Computed values

- LiCaSi2 (Pnma), (001) surface, ending in Si over Li: r2SCAN surface relaxation Δz of the outer Si atoms (relative to the slab center, outward positive) -0.07 Å
- (101̄)-oriented Ba₂SiTe₂S₂ surface (P2₁/m), top layer Ba, then Te: r²SCAN+rVV10 surface relaxation Δz of the outer Ba atoms (relative to the slab center, outward positive) -0.25 Å
- CsSbS2 (P21/c), (110) surface, ending in Cs over S: r²SCAN+rVV10 surface relaxation Δz of the outer Cs atoms (relative to the slab center, outward positive) -0.18 Å
- (100)-oriented ZnCaSbF surface (P4/nmm), top layer ZnCaSbF, then ZnCaSbF: r2SCAN surface relaxation Δz of the outer Ca atoms (relative to the slab center, outward positive) -0.39 Å, surface relaxation Δz of the outer Zn atoms (relative to the slab center, outward positive) -0.20 Å, surface relaxation Δz of the outer Sb atoms (relative to the slab center, outward positive) 0.25 Å, surface relaxation Δz of the outer F atoms (relative to the slab center, outward positive) -0.37 Å
- Mn(OH)Cl (Pnma), (100) surface, ending in OHCl over Mn: r²SCAN+U+rVV10 surface relaxation Δz of the outer O atoms (relative to the slab center, outward positive) -0.06 Å, surface relaxation Δz of the outer Cl atoms (relative to the slab center, outward positive) 0.12 Å, surface relaxation Δz of the outer H atoms (relative to the slab center, outward positive) 0.31 Å
- (010)-oriented Sb₃AsS₆ surface (Pmc2₁), top layer S, then Sb, S, S and Sb: r²SCAN+rVV10 surface relaxation Δz of the outer S atoms (relative to the slab center, outward positive) 0.06 Å
- (001)-oriented VAgCaO₄ surface (Pnma), top layer half a layer of O, then half a layer of O, Ag, V, 2 O, Ca, Ca, 2 O, V, Ag and 2 O: r2SCAN surface relaxation Δz of the outer O atoms (relative to the slab center, outward positive) -0.28 Å
- (010)-oriented Ca₂P₂S₆ surface (P2₁/c), top layer half a layer of S, then half a layer of S and CaP: r2SCAN surface relaxation Δz of the outer S atoms (relative to the slab center, outward positive) -0.04 Å
- (101̄)-oriented TiS₃ surface (P2₁/m), top layer S, then 2 S: r²SCAN+rVV10 surface relaxation Δz of the outer S atoms (relative to the slab center, outward positive) -0.01 Å
- (110)-oriented SrGe₂O₅ surface (C2/c), top layer O, then Sr: r2SCAN surface relaxation Δz of the outer O atoms (relative to the slab center, outward positive) -0.28 Å
- (100)-oriented Sn₂CoO₅ surface (Cmcm), top layer half a layer of Sn2CoO5, then Sn2CoO5: r²SCAN+U surface relaxation Δz of the outer Co atoms (relative to the slab center, outward positive) -0.09 Å, surface relaxation Δz of the outer Sn atoms (relative to the slab center, outward positive) -0.05 Å
- 6H-ZnS (P63mc), (10-10) surface, ending in half a plane of ZnS over ZnS: r2SCAN surface relaxation Δz of the outer Zn atoms (relative to the slab center, outward positive) -0.52 Å, surface relaxation Δz of the outer S atoms (relative to the slab center, outward positive) 0.21 Å
- BaAu2O4 (I41/a), (110) surface, ending in half a plane of Au over O: r2SCAN surface relaxation Δz of the outer Au atoms (relative to the slab center, outward positive) -0.11 Å
- (100)-oriented GaZnON surface (Pca2₁), top layer GaZnON, then GaZnON: r2SCAN surface relaxation Δz of the outer O atoms (relative to the slab center, outward positive) -0.09 Å, surface relaxation Δz of the outer Zn atoms (relative to the slab center, outward positive) -0.30 Å, surface relaxation Δz of the outer Ga atoms (relative to the slab center, outward positive) -0.30 Å, surface relaxation Δz of the outer N atoms (relative to the slab center, outward positive) 0.03 Å
- (111)-oriented C₂₂H₂₄CuN₄O₄ surface (P1̄), top layer H, then half a layer of H, half a layer of H and NH: r²SCAN+rVV10 surface relaxation Δz of the outer H atoms (relative to the slab center, outward positive) -0.16 Å
- (110)-oriented CsCl-type PdZr surface, top layer PdZr, then PdZr: r2SCAN surface relaxation Δz of the outer Zr atoms (relative to the slab center, outward positive) 0.12 Å, surface relaxation Δz of the outer Pd atoms (relative to the slab center, outward positive) -0.21 Å